DFT results

Calculations on La2ZrRh4Ge3 (space group P-4m2) with r2SCAN yield a bare conduction-electron plasma energy Ep of 3.07 eV, a minimum unscreened plasma energy over polarizations of 2.32 eV, a lowest plasmon frequency of 14.69 eV, a solar energy absorption of an opaque layer of 49 %, a visible light transmission (VLT) through a 10 nm film of 26 % and a width of the hyperbolic frequency range of 0.00 eV. Calculations on FeAlGe (0 0 1) (space group P4/nmm) (10.9 Å slab) with rev-vdW-DF2 yield an E_vac − EF of 4.2 eV. With mBEEF, we obtain for AgNi3Cu3Al (space group R3m) (remark: doubtful: it includes the strain energy of another functional's geometry) a heat of formation of -0.1 eV per atom. With r2SCAN, we obtain for TiV2Pd8 (space group C2/m) a computed bandgap of 0.0 eV. Calculations on CsBeF3 (0 0 1) (space group Pnma) with r2SCAN+rVV10 yield a surface energy γ of 0.2 J/m^2. Calculations on trigonal dititanium oxide (10-10)/tetragonal Mn2Au(110) with r2SCAN+rVV10 yield a separation work of 3.67 J/m^2, a shortest interatomic distance across the interface of 2.60 Å and a V_CPD of -1.04 eV. Calculations on K2P3 (space group Fmmm) with HSE06 yield a computed minimum direct band gap of 1.27 eV. With r2SCAN, we obtain for FeB (iron monoboride) (space group P-6m2) (under biaxial strain of +1.5% in the (11-20) plane) a lowest q = 0 optical phonon frequency ν_opt (minus sign if imaginary) of 544.1 1/cm. Calculations on MoFeRh6 (space group P4/mmm) with r2SCAN+SOC yield a MAE density of -0.75 MJ/m³ and an E_MCA of -0.52 meV per magnetic atom. With r2SCAN, we obtain for Hf2Ti3Rh (space group R-3m) (remark: metallic, and in good metals electrons carry most of the heat) a κe at 300 K (Wiedemann–Franz, PBEsol) of 10 W/(m·K), a B/G ratio of 2.63, a vl of 4.71 km/s, a transverse sound velocity of 2.37 km/s, a mean sound velocity vm of 2.65 km/s, a Debye temperature TD of 302 K and a minimum lattice thermal conductivity of 0.77 W/(m·K). Calculations on the V 2p core level of ZnV3O7 (space group P-1) (reference: vanadium, in space group 229) with r2SCAN yield a ΔBE (initial-state contribution) of 1.87 eV. Calculations on C12H8CoCuN8O4 (space group C2/c) with r2SCAN+rVV10 yield a spontaneous magnetization of 0.11 T. With r2SCAN with HSE06 band edges, we obtain for interstitial H in Cu2CdGeSe3S (space group Cm) (remark: further charges may be stable) a (1+/1-) transition level above the valence band of 0.92 eV and a (1+/1-) transition level below the conduction band of 0.09 eV. Calculations on Rb2PdBrCl2I (space group Amm2) with WC (remark: doubtful: it includes the strain energy of another functional's geometry) yield a heat of formation of -1.3 eV per atom. Calculations on α-NaMnO2 (space group C2/m) (at 300 K) with r2SCAN+U yield a median group speed of heat-carrying modes in the direction of poorest heat conduction of 2.5 km/s and a median τ of heat-carrying phonons along the direction of lowest κ of 6.6 ps. Calculations on a film, in (100) orientation, of Sc2Pt2Ga (approximately 8 Å thick, indexed in the unit cell of the ordered structure) with PBEsol yield a DOS within ~0.2 eV of EF of 0.738 states/eV per atom. Calculations on SrY2Mg (space group P4mm) with r2SCAN yield a maximum ρλ over the transport axes of 88.3 ×10⁻¹⁶ Ω m². With TM, we obtain for Ti-site Sn in Ti2C (dititanium carbide) (space group I4_1/amd) (site fraction 1/16) a DOS within ~0.4 eV of EF of 0.556 states/eV per atom. With r2SCAN+U and HSE06, we obtain for orthorhombic Nd2NiO4 (space group Cmce) an optical dielectric constant of 4.55, a vibrational part of the static dielectric constant of 30.6, a refractive index (RI) of 2.13, a double refraction of 0.101, a normal-incidence reflectivity from ε∞ of 0.131 and an optical polarizability of 11.9 Å³ per formula unit. With r2SCAN+D3(BJ), we obtain for GeSiC2 (space group P-6m2) (1.5 GPa) a lowest q = 0 optical phonon frequency ν_opt (minus sign if imaginary) of 43.25 1/cm, an average κL at 300 K of 59.85 W/(m·K), an in-plane (⊥ c) lattice thermal conductivity at 300 K of 87.57 W/(m·K), a κL along the c axis at 300 K of 4.413 W/(m·K) and an isotropic average of the lattice thermal conductivity tensor at 300 K in the absence of isotopic disorder of 63.20 W/(m·K). Calculations on R-3m RbLuS2(0001) on P63/mmc MoTe2(0001) with r2SCAN+rVV10 yield a separation work of 0.222 J/m^2, a shortest interatomic distance across the interface of 3.64 Å and an interface dipole Δ of -2.21 eV. With r2SCAN+rVV10 shifted to the HSE06 gap, we obtain for C16H16O2 (space group P2_1/c) a long-wavelength refractive index of 2.37, an optical dielectric constant of 5.62, a n at 589 nm of 2.27, a static electronic birefringence of 1.493, a birefringence Δn at 589 nm of 0.806 and a threshold energy for direct absorption of 1 per micrometer of 1.70 eV. With PBEsol, we obtain for In7Pb5 (space group Pmm2) (+0.75% biaxial strain in the (001) plane) a computed bandgap of 0.0 eV. Calculations on CaRuPdIn (space group F-43m) with HSE06 yield a V/N of 18 Å³ per atom. With r2SCAN, we obtain for Sr2Pt3AuIn4 (space group P-4m2) a computed bandgap of 0.0 eV. With r2SCAN with HSE06 band edges, we obtain for Si-site P in baghdadite (Ca3ZrSi2O9) (Wyck. 4e, frac. coords [0.4, 0.14, 0.81]) (remark: further charges may be stable) a zero-phonon line energy E_ZPL for capture of a hole by the defect with charge 0 of 4.90 eV, a structural relaxation energy after a defect of charge 0 captures a hole of 1.19 eV, a mean phonon energy ħω for hole capture at q = 0 of 72 meV, a lower bound on the Huang–Rhys factor S for hole capture in charge state 0 of 16.5, a classical barrier for nonradiative hole capture in charge state 0 of 2.90 eV and a peak emission energy Eem for hole capture at charge 0 (if radiative) of 3.71 eV. With r2SCAN, we obtain for a complex of Cu-site Na and Cu-site Mg in cuprite (copper(I) oxide) (remark: the host may rearrange around Mg_Cu–Na_Cu(-1); the host may rearrange around Mg_Cu(-1)) a binding energy of the complex (Mg_Cu (q = -1) + Na_Cu (q = 0) -> (Mg_Cu–Na_Cu) (q = -1), positive = bound) of 0.76 eV. Calculations on a Zr-on-Rh antisite defect in NaRhZrO4 (space group Imma) (defect formation energy minimized over growth conditions) with r2SCAN with HSE06 band edges yield a defect formation enthalpy with the Fermi energy at midgap of 0.44 eV. With LDA, we obtain for the (101) surface of Mg5Zn4Al4 (space group I4/m) (3.8 Å film) a computed bandgap of 0.0 eV. Calculations on Nb12WSn3 (space group Pmmm) with r2SCAN yield a bare conduction-electron plasma energy Ep of 2.72 eV, a minimum unscreened plasma energy over polarizations of 2.55 eV, a lowest plasmon frequency of 19.97 eV, a localized surface plasmon resonance quality factor −ε1/ε2 at 633 nm of 0.18, a solar energy absorption of an opaque layer of 36 % and a visible light transmission (VLT) through a 10 nm film of 18 %. Calculations on Rb4Ag3NpBr12 (space group Im-3m) with r2SCAN+U yield an occupied Np 5f band center relative to the Fermi level of -2.12 eV, a number of 4p electrons per bromine atom in filled states of 5.5 and an occupied Br 4p band center relative to the Fermi level of -2.46 eV. Calculations on La2RuPt3Al4 (space group P-4m2) with r2SCAN yield a La-site Vzz of 2.23 ×10²¹ V/m², a ηQ(La) of 0.46, a magnitude of the La quadrupole coupling constant of 11.1 MHz, a highest NQR transition frequency for La of 2.33 MHz, a Ru-site Vzz of 9.04 ×10²¹ V/m² and a ηQ(Ru) of 0.00.